Computed values

With r2SCAN meta-GGA, we obtain for Sr2AgIn3 intermetallic [Cm] a hyperbolic bandwidth of 0.00 eV, a C* of 5, a lightness L* of 82, an a* of -2, a b* color value (+ yellow, − blue) of 5 and a minimum ħω_p over polarizations of 2.82 eV.